{"compound": "Ti5ScN6", "space_group": "C2/m, no. 12", "method": "phonons alone in r2SCAN, at 300 K", "electron mean free path λ at 300 K (r2SCAN) [nm]": 4.0}
{"compound": "Ti2InB2", "space_group": "P-6m2", "method": "phonons alone in r2SCAN, at 300 K", "electron mean free path λ at 300 K (r2SCAN) [nm]": 15.1}
{"compound": "RuNb4", "space_group": "R-3m, no. 166", "method": "phonons alone in r2SCAN, at 300 K", "electron mean free path λ at 300 K (r2SCAN) [nm]": 10.9}